First-principles data

When ZnK3Cl5 (I4/mcm) is calculated with HSE06, the calculated minimum direct energy gap is 5.85 eV and the calculated E_gap with SO coupling is 5.69 eV.

We ran r2SCAN on GaRhRuTi (F-43m) (at 300 K) and found that its frequency at 50% cumulative lattice thermal conductivity is 129 cm-1 and its frequency at 90% cumulative lattice thermal conductivity is 206 cm-1.

When Ba2FeNbO6 (P4/mmm) (started as P4/mmm) is calculated with LDA (remark: doubtful: it includes the strain energy of another functional's geometry), the ΔH_f is -2.84 eV atom⁻¹.

When BiBa7S5 (Cmcm) is calculated with r2SCAN+rVV10, the number of electrons per f.u. not assigned to any atom is 0.14.

When NbRh2 (Pnma) is calculated with r2SCAN, the interband part of Im ε(ω) at a photon energy of 3 eV is 32 and the interband part of Im ε(ω) at a photon energy of 5 eV is 11.

We ran r2SCAN on the (As_N–Mg_Ga) defect complex in GaN (remark: As_N–Mg_Ga can rearrange into a lower defect) and found that its charge-state transition level (0/-) referenced to the VBM is 0.86 eV.

When C4H6FN3Zn (I-42d) is calculated with r2SCAN and r2SCAN+rVV10, the highest LO frequency of the IR-active modes is 3146 cm-1.

When Y2(CO3)2(C2O4)·2H2O (Cmcm) is calculated with r2SCAN+rVV10 shifted to the HSE06 gap, the static index of refraction (electronic only) is 1.56, the optical dielectric constant is 2.44, the RI at 589 nm is 1.57, the birefringence Δn at long wavelengths is 0.046, the birefringence at 589 nm is 0.050 and the reciprocal dispersive power is 57.

We ran r2SCAN+rVV10 with HSE06 band edges on Fm-3m Au(100) on P4/nmm AcOBr(001) (remark: this method failed a lab check: a barrier's change between two metals on one substrate) and found that its electron Schottky barrier is 2.14 eV and its hole Schottky barrier is 3.04 eV.

We ran r2SCAN+rVV10 with HSE06 band edges on the Br_Te defect in InTe (R3m) (site 3a at 0 0 0.28) and found that its zero-phonon transition energy for hole capture by the q = -1 defect is 0.54 eV and its classical barrier for nonradiative hole capture in charge state -1 is 0.01 eV.

When GaCu2LaSi (I4mm) is calculated with r2SCAN, the real part of the dielectric function at 633 nm is -1.6 and the imaginary part of the dielectric constant at a wavelength of 633 nm is 15.

We ran r2SCAN on CoMn4V3 (P4/mmm) and found that its ρλ figure of merit along the worst transport axis is 19.3 ×10⁻¹⁶ Ω m² and its degree of transport spin polarisation is -8 %.

We ran HSE06 + SOC on electron transport in ScAu3O6 (P-1) and found that its thermoelectric power at 600 K and a carrier density of 1e+18 cm⁻³ is -769 μV K⁻¹, its thermoelectric power at 600 K and a carrier density of 1e+19 cm⁻³ is -571 μV K⁻¹, its thermoelectric power at 600 K and a carrier density of 1e+20 cm⁻³ is -373 μV K⁻¹ and its thermoelectric power at 600 K and a carrier density of 1e+21 cm⁻³ is -177 μV K⁻¹.

When the IrMnTiGe (111) surface (F-43m) (top layer Ti, then Ir, from the bulk band edges) is calculated with HSE06, the surface electron affinity χ is 2.24 eV.

When C14H8Cl2 (P-1) is calculated with r2SCAN+rVV10, the first-order pressure coefficient of the electronic gap is -107 meV/GPa, the calculated ∂E_g/∂(ln V) is 1.38 eV, the calculated derivative of the smallest direct gap with respect to ln V is 1.22 eV and the bulk modulus is 12.9 GPa.

We ran r2SCAN on Zn8PdTi2 (C2/m) (remark: metallic, and in good metals electrons carry most of the heat) and found that its ratio of bulk to shear moduli (K/G) is 2.64, its v_l is 4.75 km/s, its transverse elastic wave velocity v_t is 2.38 km/s, its mean acoustic wave velocity is 2.67 km/s, its θ_D is 326 K and its minimum lattice contribution to the thermal conductivity is 0.89 W/m·K.